crystal & space group & theory & result \\
\hline
MoVB4 & Immm, orthorhombic & DFT (PBEsol) & cell volume V 98.07 Å³; number of formula units Z 2 \\
HfCo2In & Fm-3m, cubic & SevenNet-l3i5 (machine-learned potential) & unit cell volume (16 atoms) 243.2 Å³ \\
GaAl5P6 & P-4m2, tetragonal & r²SCAN-L & volume of the conventional unit cell 243.8 Å³; number of formula units Z 1 \\
C2H5Cl & P2_1/c, monoclinic & HSE06+D3(BJ) & conventional cell volume 342.2 Å³; number of atoms in the cell 32 \\
K3Fe2CoF9 & P4/mmm, tetragonal & PBE+U & unit cell volume (Z = 1) 217.1 Å³ \\
NbRuIrCo & Pmmm, orthorhombic & MACE-MPA-0 (machine-learned potential) & unit cell volume (Z = 1) 56.49 Å³; volume per atom 14.12 Å³ \\
RbAgF2 & R-3m, rhombohedral & DFT (PBEsol) & unit-cell volume (hexagonal axes, Z = 3) 296.4 Å³ \\
Ti2BS & P63/mmc & DFT (PBEsol) & unit-cell volume (8 atoms) 102.9 Å³ \\
ScVGa2 & Pmmm, orthorhombic & DFT (PBEsol) & unit cell volume 62.16 Å³; number of formula units Z 1; volume per atom 15.54 Å³ \\
Pd2Sn3 & P63/mmc & DFT (LDA) & cell volume V (10 atoms) 206.6 Å³ \\
GaBP2 & Pmc2_1, orthorhombic & DFT (PBEsol) & unit cell volume 123.3 Å³; number of atoms in the cell 8 \\
Ta2W3S10 & Cm, monoclinic & r²SCAN+D3(BJ) & cell volume (30 atoms) 552.0 Å³ \\
Hf2TiNb4C5 & C2/m, monoclinic & DFT (r2SCAN) & cell volume V (Z = 2) 314.4 Å³ \\
SiAs & I4mm, tetragonal & DFT (PBEsol) & cell volume V (Z = 2) 72.29 Å³ \\
Ca3Zn4Ga4 & Immm, orthorhombic & DFT (r2SCAN) & unit cell volume 449.9 Å³; number of formula units Z 2 \\
MgCuSi2P4 & I-4, tetragonal & DFT (r2SCAN) & cell volume (16 atoms) 308.8 Å³; volume per atom 19.30 Å³ \\
Tl2Cd2(SO4)3 & P213 & r²SCANh & cell volume V (Z = 4) 1125 Å³ \\
HfZrNbN3 & P-6m2, hexagonal & DFT (r2SCAN) & volume of the conventional unit cell (Z = 2) 136.9 Å³; volume per atom 11.41 Å³ \\
Sn3CSi20 & P3m1, trigonal & GFN1-xTB (tight binding) & unit cell volume (24 atoms) 518.2 Å³ \\
BeAu4S6 & R-3m, rhombohedral & MACE-MPA-0 (machine-learned potential) & unit cell volume (hexagonal axes, 33 atoms) 761.1 Å³; volume per atom 23.06 Å³ \\
BeAu2SiSe4 & I222 & DFT (r2SCAN) & volume of the conventional unit cell (Z = 2) 377.3 Å³; volume per atom 23.58 Å³ \\
wurtzite MgTe & - & r²SCAN+D3(BJ)-ATM & unit cell volume (4 atoms) 133.3 Å³ \\
Zn2PbN & P6_3/mmc, hexagonal & DFT (r2SCAN) & cell volume V (8 atoms) 130.4 Å³; volume per atom 16.30 Å³ \\
HfNbB2 & R-3m, rhombohedral & DFT (PBE) & unit cell volume (hexagonal axes, Z = 3) 157.9 Å³; volume per atom 13.16 Å³ \\